Crystal & Symmetry & Functional & Wavelength (dip in reflectance) [nm] & Reflectance (dip in reflectance) [%] \\
\hline
tetragonal NiMgSi & P4/nmm, tetragonal & r2SCAN & 480 & 33 \\
tetragonal PdNi₂Ti₃ & P4/mmm, tetragonal & r2SCAN & 550 & 42 \\
Au2InAl2 & P63/mmc & r2SCAN & 570 & 56 \\
VNiRuIr & Pmmm & r2SCAN & 450 & 68 \\
Sc4RuPd3 & P4/mmm & r2SCAN & 410 & 32 \\
orthorhombic AuBaSb₂ & Cmcm, orthorhombic & r²SCAN+rVV10 & 440 & 42 \\
monoclinic Hg₂K₂Br₅ & C2/m, monoclinic & r²SCAN+rVV10 & 550 & 7 \\
hexagonal AlMgSc & P6₃/mmc, hexagonal & r2SCAN & 460 & 42 \\
monoclinic TaZr₂Y₃N₆ & C2/m, monoclinic & r2SCAN & 450 & 8 \\
orthorhombic Al₁₀Co₂La & Cmcm, orthorhombic & r2SCAN & 490 & 59 \\
rhombohedral Ta₄ScC₅ & R3̄m, rhombohedral & r2SCAN & 520 & 33 \\
cubic InAuMg & F4̄3m, cubic & r2SCAN & 440 & 21 \\
BaSrCu2Sn4 & Amm2 & r2SCAN & 440 & 44 \\
orthorhombic ordered ScSe₀.₈S₀.₂ & Immm, orthorhombic & r2SCAN & 440 & 4 \\
orthorhombic Zn₅Hf & Cmmm, orthorhombic & r2SCAN & 450 & 48 \\
tetragonal AuPd₄La₂P₃ & P4̄m2, tetragonal & r2SCAN & 610 & 41 \\
Nb2SnC MAX phase & P63/mmc & r2SCAN & 530 & 44 \\
tetragonal GaPt₆Mn & P4/mmm, tetragonal & r2SCAN & 520 & 57 \\
cubic Ir₄MgCa & F4̄3m, cubic & r2SCAN & 540 & 65 \\
tetragonal CuLa₂Sb₄ & P4̄m2, tetragonal & r²SCAN+rVV10 & 440 & 39 \\
hexagonal GaBaSi & P6₃/mmc, hexagonal & r2SCAN & 700 & 34 \\
La2AlGe3 & Imm2 & r2SCAN & 530 & 44 \\
cubic perovskite PdSrH₃ & - & r2SCAN & 530 & 8 \\
tetragonal AuGeP₂ & I4̄2d, tetragonal & r2SCAN & 430 & 31 \\
Ni3PtGa3Al & R3 & r2SCAN & 690 & 49 \\
tetragonal CrZnMg₆O₈ & P4/mmm, tetragonal & r²SCAN+U & 740 & 3 \\
orthorhombic BaTe₃ & Pmm2, orthorhombic & r²SCAN+rVV10 & 560 & 23 \\
cubic SnTi₃H & Pm3̄m, cubic & r2SCAN & 670 & 49 \\
TaRu & Pmma & r2SCAN & 540 & 53 \\
hexagonal HfY & P6̄m2, hexagonal & r2SCAN & 480 & 54 \\
tetragonal Al₄NiThSi₂ & P4/mmm, tetragonal & r2SCAN & 630 & 55 \\
tetragonal Ru₄ScY₃ & P4/mmm, tetragonal & r2SCAN & 430 & 34 \\